Calculated properties

Rb1 S10 Ta1 W4 (space group #38) by r2SCAN+rVV10 => cell volume V 759.4 Å³, number of atoms in the cell 32
Mo1 S2 Te2 Ti1 (space group #187) by rev-vdW-DF2 => cell volume V (6 atoms) 129.1 Å³
Hf3TiIn2C2 (space group P3m1) by r2SCAN => cell volume V 135.8 Å³, number of formula units Z 1
Ga1 N2 Sc1 (space group #123) by PET-MAD-S 1.6 (machine-learned potential) => cell volume V 42.03 Å³, number of formula units Z 1